First-principles data

monoclinic InGaZnO4 (space group P2/m), Mg_Zn-Si_Ga complex, ordered alloy structure; DFT-HSE06; net spin moment (charge +1) 0 μB
zinc-blende AlAs (space group F-43m), O_As-V_As complex; DFT-HSE06 (remark: the host may rearrange around O_As–v_As(+2); O_As–v_As can rearrange into a lower defect); net spin moment (charge +2) 0 μB